Calculated properties

1. Ta₂WMo₂Si₃ (Ibam): r2SCAN ε_2 at 3 eV excluding the intraband (Drude) term 17, ε_2 at 5 eV excluding the intraband (Drude) term 12
2. Cu₃Mg₄Fe₃Sb₂O₁₅ (P6̄2m): r2SCAN+U (remark: the magnetic order is undecided) largest atom-resolved magnetic moment 3.78 μ_B, magnetic polarization J 0.19 T, energy of the lowest non-ferromagnetic order relative to the ferromagnetic state -271 meV per magnetic atom
3. Pt₂B (P6₃/mmc): HSE06, intrinsic part, bands filled at 300 K HSE06 SHC 1001 ħ/e S/cm, HSE06 spin Hall conductivity with spin polarization parallel to the spin current 872 ħ/e S/cm
4. InGa₅BP₇ (R3m): PET-OMAD-S (machine-learned potential) frequency of the lowest Γ-point optical mode (negative values denote imaginary frequencies) 39.87 1/cm
5. K4TcO5 (I4): HSE06 magnitude of the largest Tc magnetic moment within atomic spheres 0.47 μ_B
6. Pb₂CdSnS₄ (Pmm2): r2SCAN lattice parameter a 4.067 angstrom, cell parameter along the b axis 5.865 angstrom, lattice parameter c 8.220 angstrom
7. Y₂Co₂O₇ (R3̄): r2SCAN+U electron effective mass in the ab plane 1.1 m0, m_e* along c 0.77 m0
8. DyTcB2 (Pnma): r2SCAN rigidity modulus 130 GPa, elastic modulus (E) 319 GPa
9. SiCl4 (I-43m), at 1 GPa: HSE06+BSE lowest direct exciton binding energy 2.520 eV, E_X (lowest bright state) 5.880 eV, photon energy at which the absorption coefficient reaches 10 μm⁻¹ 5.717 eV, reflectance (589 nm) 6.981 %, index of refraction at 589 nm 1.718
10. LiPuVF₆ (P3̄1c): r2SCAN+U energy above the convex hull 68 meV atom⁻¹, volumetric mass density 5.70 g cm⁻³
11. Mg₂PtAu₄ (I4/mmm): r2SCAN DOS at E_F 0.19 per eV per atom
12. ordered Hf₀.₅Zr₀.₅S₃ (Pm): rev-vdW-DF2 magnetic moment 0.00 Bohr magnetons per atom
13. CaAu₂Si (Cmcm): r2SCAN calcium electric field gradient (V_zz) -1.30 ×10²¹ V/m², Ca quadrupolar asymmetry parameter η_Q 0.60, Ca quadrupolar coupling constant C_Q (absolute value) 1.28 MHz, maximum calcium nuclear quadrupole resonance (NQR) frequency 0.265 MHz, silicon electric field gradient (V_zz) 1.41 ×10²¹ V/m²
14. Sr₄Ag₃AuBi₄ (Cm): HSE06 electronic density of states near the Fermi level (within about 0.4 eV) 0.034 states/eV per atom
15. ordered Mg₀.₂₅Hg₀.₇₅S₀.₅Se₀.₅ (R3m): MACE-MPA-0 (machine-learned potential) frequency of the lowest Γ-point optical mode (negative values denote imaginary frequencies) 17.19 1/cm
16. amorphous Zn74Mg15Zr11 oxide: r2SCAN+rVV10 (remark: a learned potential made the glass) 300 K min. thermal conductivity (Cahill-Pohl) 1.0 W/(m K), high-temperature limit of the Cahill-Pohl minimum thermal conductivity 1.1 W/(m K), longitudinal speed of sound 5.50 km s⁻¹, shear-wave velocity V_S 2.68 km s⁻¹
17. CrNiSi (Pnma): r2SCAN magnetic moment 0.00 Bohr magnetons per atom
18. VMn4Co10Ge5 (R-3m): r2SCAN ρλ along the worst axis 57.3 ×10⁻¹⁶ Ω m², transport spin polarization 100 %
19. InSn (P4/mmm): rMS-RPBEl mean atomic volume 26.8 Å^3/atom
20. Im-3m Nb(100) on I41/amd Mg2NF(001): r2SCAN+rVV10 minimum interfacial distance 2.22 angstrom, interfacial dipole 1.75 eV
21. Ba2CaCuMn2F14 (C2/c): r2SCAN+U energy above the convex hull 0.0 meV atom⁻¹, volumetric mass density 4.58 g cm⁻³
22. ordered Ba₀.₇₅Ca₀.₂₅ (Fm3̄m), neutral Ca self-interstitial, Ba-rich limit, 32-atom supercell: r2SCAN (remark: doubtful: it includes the strain energy of another functional's geometry) energy of formation 1.57 eV
23. TiTa₄ (R3̄m), (0001) in-plane biaxial strain of -3.6%: HISS electronic density of states near the Fermi level (within about 0.2 eV) 0.995 states/eV per atom, elastic strain energy 60.93 meV atom⁻¹, avg. in-plane stress (+ = tension) -15.60 GPa
24. C₈H₁₀N₁₄O₄ (P1̄): rVV10 harmonic mean of the directional hole effective masses 2.027 m0
25. film of tetragonal WSi₂ (110) on cubic ThO₂ (111): r2SCAN+rVV10 with HSE06 band edges (remark: this method failed a lab check: a barrier's change between two metals on one substrate) Φ_Bn 2.32 eV, Φ_Bp 3.72 eV
26. Ag₃GeF₈ (C222): r2SCAN mean atomic volume 16.8 Å^3/atom
27. In3HfF9 (Cc): r2SCAN+SOC valence-band spin splitting 3 meV, α (VB spin splitting) 0.08 eV Å, CB spin splitting 12 meV
28. Y2Ga3Al3 (Pmmm): r2SCAN DOS at E_F 0.37 per eV per atom
29. ordered Ba₀.₂₅Sr₀.₇₅BiO₃ (P1): r2SCAN bulk modulus 118 GPa
30. Tl₂VF₆ (Fm3̄m), +1.6% [111] uniaxial strain: PBEsol magnetic moment 0.11 Bohr magnetons per atom
31. C₁₀H₈Br₂Cl₂CuN₂ (P2₁/c): r2SCAN+rVV10 site-projected magnetic moment of N 0.05 μ_B, site-projected magnetic moment of Cu 0.58 μ_B, site-projected magnetic moment of Cl 0.10 μ_B
32. C14H12CoN2O10 (P-1): r2SCAN+rVV10 splitting between the top valence band and the next same-spin band 0.16 eV, energy separation between the spin-up and spin-down valence-band maxima 0.36 eV